[r2SCAN meta-GGA] CGa2Zr6 (P21/c, monoclinic): Drude plasma energy ħΩ_p = 1.71 eV, square root of the mean-square Fermi velocity = 1.68 ×10⁵ m/s, product of electrical resistivity ρ and carrier mean free path λ = 30.7 ×10⁻¹⁶ Ω m², min. plasma freq. = 1.48 eV, maximum plasma energy ħω_p = 1.85 eV, ρ0λ along the best axis = 27.2 ×10⁻¹⁶ Ω m²
[HSE06 hybrid DFT] Hg2MgSe4Zn (I-4, tetragonal), temperature: 300: κL,c (300 K, BTE, HSE06) = 1.36 W/m-K
[r2SCAN meta-GGA] C3Ta2Ti2 (C2/m, monoclinic): σ_abs/V for a small spherical nanoparticle in water at λ = 400–700 nm = 15 μm²/μm³, σ_abs/V for a small spherical nanoparticle in water at λ = 700–1350 nm = 5.5 μm²/μm³
[r2SCAN+rVV10] PrTeCl (P4/nmm): distance between the nearest praseodymium and chlorine atoms = 2.99 Å, distance between the nearest praseodymium and tellurium atoms = 3.27 Å